Formula	Symmetry	Functional	Result
Hf2TiNi4Si4	Immm	r2SCAN	energy above the convex hull 16 meV per atom; cohesive energy (E_coh) 5.80 eV atom⁻¹; DOS at E_F 0.21 per eV per atom; bare electronic specific heat coefficient γ 5.4 mJ/(mol K²); density 8.37 g/cm³; energy of formation including the spin-orbit interaction -0.833 eV atom⁻¹
TiNiB4	P6/mmm	r2SCAN	energy above the convex hull 107 meV per atom; cohesive energy (E_coh) 6.22 eV atom⁻¹; DOS at E_F 0.05 per eV per atom; bare electronic specific heat coefficient γ 0.72 mJ/(mol K²); density 5.22 g/cm³
YPd3S4	Pm-3n	r2SCAN	energy above the convex hull 4 meV per atom; cohesive energy (E_coh) 4.58 eV atom⁻¹; DOS at E_F 0.42 per eV per atom; bare electronic specific heat coefficient γ 8.00 mJ/(mol K²); density 6.00 g/cm³
Ta14NbRu	Cmmm	r2SCAN	energy above the convex hull 18 meV per atom; cohesive energy (E_coh) 7.84 eV atom⁻¹; DOS at E_F 1.04 per eV per atom; bare electronic specific heat coefficient γ 39.4 mJ/(mol K²); density 16 g/cm³; energy of formation including the spin-orbit interaction -0.081 eV atom⁻¹
CoRu3As8	P2/m	r2SCAN	energy above the convex hull 14 meV per atom; cohesive energy (E_coh) 4.28 eV atom⁻¹; DOS at E_F 0.09 per eV per atom; bare electronic specific heat coefficient γ 2.6 mJ/(mol K²); density 8.07 g/cm³
YMg11Ag	C2/m	r2SCAN	energy above the convex hull 4 meV per atom; cohesive energy (E_coh) 2.06 eV atom⁻¹; DOS at E_F 0.36 per eV per atom; bare electronic specific heat coefficient γ 11.0 mJ/(mol K²); density 2.62 g/cm³
CaZrAs	I4/mmm	r2SCAN	energy above the convex hull 113 meV per atom; cohesive energy (E_coh) 4.57 eV atom⁻¹; DOS at E_F 0.67 per eV per atom; bare electronic specific heat coefficient γ 4.74 mJ/(mol K²); density 4.91 g/cm³
YIrGa3	P21/m	r2SCAN	energy above the convex hull 116 meV per atom; cohesive energy (E_coh) 4.62 eV atom⁻¹; DOS at E_F 0.40 per eV per atom; bare electronic specific heat coefficient γ 4.65 mJ/(mol K²); density 8.88 g/cm³; energy of formation including the spin-orbit interaction -0.659 eV atom⁻¹
CaY3Ni14	R3m	r2SCAN	energy above the convex hull 2 meV per atom; cohesive energy (E_coh) 4.71 eV atom⁻¹; DOS at E_F 0.76 per eV per atom; bare electronic specific heat coefficient γ 32.2 mJ/(mol K²); density 7.54 g/cm³
Pd8PtAu3	P-1	r2SCAN	energy above the convex hull 19 meV per atom; cohesive energy (E_coh) 4.11 eV atom⁻¹; DOS at E_F 1.14 per eV per atom; bare electronic specific heat coefficient γ 32.3 mJ/(mol K²); density 14.53 g/cm³; energy of formation including the spin-orbit interaction -0.057 eV atom⁻¹
YPd4Zn2Al	R-3m	r2SCAN	energy above the convex hull 63 meV per atom; cohesive energy (E_coh) 4.12 eV atom⁻¹; DOS at E_F 0.39 per eV per atom; bare electronic specific heat coefficient γ 7.28 mJ/(mol K²); density 8.75 g/cm³
Hf4Zr3	P63/m	r2SCAN	energy above the convex hull 27 meV per atom; cohesive energy (E_coh) 6.07 eV atom⁻¹; DOS at E_F 0.71 per eV per atom; bare electronic specific heat coefficient γ 11.69 mJ/(mol K²); density 10.25 g/cm³; energy of formation including the spin-orbit interaction 0.006 eV atom⁻¹
Sr8GaGe2	C2/m	r2SCAN	energy above the convex hull 78 meV per atom; cohesive energy (E_coh) 2.64 eV atom⁻¹; DOS at E_F 0.37 per eV per atom; bare electronic specific heat coefficient γ 9.6 mJ/(mol K²); density 3.68 g/cm³
CuMnSe2	P1	r2SCAN	energy above the convex hull 64 meV per atom; cohesive energy (E_coh) 3.56 eV atom⁻¹; DOS at E_F 0.33 per eV per atom; bare electronic specific heat coefficient γ 3.08 mJ/(mol K²); density 5.68 g/cm³
Zr3Ru2RhGa3	P-62m	r2SCAN	energy above the convex hull 41 meV per atom; cohesive energy (E_coh) 5.58 eV atom⁻¹; DOS at E_F 0.67 per eV per atom; bare electronic specific heat coefficient γ 14.22 mJ/(mol K²); density 8.63 g/cm³
LaFeSi2	R-3m	r2SCAN	energy above the convex hull 43 meV per atom; cohesive energy (E_coh) 5.02 eV atom⁻¹; DOS at E_F 0.49 per eV per atom; bare electronic specific heat coefficient γ 4.68 mJ/(mol K²); density 5.58 g/cm³
Rb3Zn2F8	R-3m	r2SCAN	energy above the convex hull 114 meV per atom; cohesive energy (E_coh) 3.48 eV atom⁻¹; DOS at E_F 0.91 per eV per atom; bare electronic specific heat coefficient γ 27.8 mJ/(mol K²); density 3.86 g/cm³
KAu4In6	P-6m2	r2SCAN	energy above the convex hull 7 meV per atom; cohesive energy (E_coh) 2.97 eV atom⁻¹; DOS at E_F 0.31 per eV per atom; bare electronic specific heat coefficient γ 8.0 mJ/(mol K²); density 9.82 g/cm³; energy of formation including the spin-orbit interaction -0.343 eV atom⁻¹
Mg4Ag2Au	R-3m	r2SCAN	energy above the convex hull 75 meV per atom; cohesive energy (E_coh) 2.55 eV atom⁻¹; DOS at E_F 0.25 per eV per atom; bare electronic specific heat coefficient γ 4.20 mJ/(mol K²); density 6.17 g/cm³; energy of formation including the spin-orbit interaction -0.273 eV atom⁻¹
Ti3Rh5	Pbam	r2SCAN	energy above the convex hull 0.0 meV per atom; cohesive energy (E_coh) 5.99 eV atom⁻¹; DOS at E_F 0.49 per eV per atom; bare electronic specific heat coefficient γ 9.28 mJ/(mol K²); density 9.52 g/cm³
La3IrPt	C2/m	r2SCAN	energy above the convex hull 28 meV per atom; cohesive energy (E_coh) 5.81 eV atom⁻¹; DOS at E_F 0.67 per eV per atom; bare electronic specific heat coefficient γ 7.85 mJ/(mol K²); density 8.59 g/cm³; energy of formation including the spin-orbit interaction -0.857 eV atom⁻¹
MgIn3Bi2	I41/amd	r2SCAN+rVV10	energy above the convex hull 69 meV per atom; cohesive energy (E_coh) 2.51 eV atom⁻¹; DOS at E_F 0.41 per eV per atom; bare electronic specific heat coefficient γ 5.82 mJ/(mol K²); density 7.75 g/cm³; energy of formation including the spin-orbit interaction -0.019 eV atom⁻¹
ZrAs2	P4/nmm	r2SCAN	energy above the convex hull 25 meV per atom; cohesive energy (E_coh) 4.74 eV atom⁻¹; DOS at E_F 0.34 per eV per atom; bare electronic specific heat coefficient γ 2.37 mJ/(mol K²); density 6.92 g/cm³
V4Cr2Ge3C3	C2/c	r2SCAN	energy above the convex hull 31 meV per atom; cohesive energy (E_coh) 5.38 eV atom⁻¹; DOS at E_F 0.62 per eV per atom; bare electronic specific heat coefficient γ 17.6 mJ/(mol K²); density 6.66 g/cm³
CaAgAuIn	F-43m	r2SCAN	energy above the convex hull 87 meV per atom; cohesive energy (E_coh) 3.18 eV atom⁻¹; DOS at E_F 0.38 per eV per atom; bare electronic specific heat coefficient γ 3.56 mJ/(mol K²); density 8.97 g/cm³; energy of formation including the spin-orbit interaction -0.488 eV atom⁻¹
RuIrTe4	P2/m	r2SCAN	energy above the convex hull 58 meV per atom; cohesive energy (E_coh) 4.06 eV atom⁻¹; DOS at E_F 0.63 per eV per atom; bare electronic specific heat coefficient γ 8.94 mJ/(mol K²); density 9.36 g/cm³; energy of formation including the spin-orbit interaction -0.297 eV atom⁻¹
Hf3C2P	P63/mmc	r2SCAN	energy above the convex hull 1 meV per atom; cohesive energy (E_coh) 7.49 eV atom⁻¹; DOS at E_F 0.22 per eV per atom; bare electronic specific heat coefficient γ 3.12 mJ/(mol K²); density 11.48 g/cm³; energy of formation including the spin-orbit interaction -1.202 eV atom⁻¹
GdZnGa	P63/mmc	r2SCAN	energy above the convex hull 19 meV per atom; cohesive energy (E_coh) 3.39 eV atom⁻¹; DOS at E_F 0.52 per eV per atom; bare electronic specific heat coefficient γ 3.63 mJ/(mol K²); density 7.92 g/cm³
PdPt14Cu	Amm2	r2SCAN	energy above the convex hull 40 meV per atom; cohesive energy (E_coh) 5.48 eV atom⁻¹; DOS at E_F 1.53 per eV per atom; bare electronic specific heat coefficient γ 57.6 mJ/(mol K²); density 19.94 g/cm³; energy of formation including the spin-orbit interaction -0.009 eV atom⁻¹
Ta6Nb2Au	C2/m	r2SCAN	energy above the convex hull 46 meV per atom; cohesive energy (E_coh) 7.14 eV atom⁻¹; DOS at E_F 0.79 per eV per atom; bare electronic specific heat coefficient γ 16.65 mJ/(mol K²); density 15.16 g/cm³; energy of formation including the spin-orbit interaction -0.037 eV atom⁻¹
Zr2Zn16Al	R3m	r2SCAN	energy above the convex hull 22 meV per atom; cohesive energy (E_coh) 2.21 eV atom⁻¹; DOS at E_F 0.22 per eV per atom; bare electronic specific heat coefficient γ 9.9 mJ/(mol K²); density 7.42 g/cm³
LiUSnS4	Imma	r2SCAN+rVV10	energy above the convex hull 88 meV per atom; cohesive energy (E_coh) 4.56 eV atom⁻¹; DOS at E_F 0.23 per eV per atom; bare electronic specific heat coefficient γ 3.71 mJ/(mol K²); density 4.71 g/cm³; energy of formation including the spin-orbit interaction -1.218 eV atom⁻¹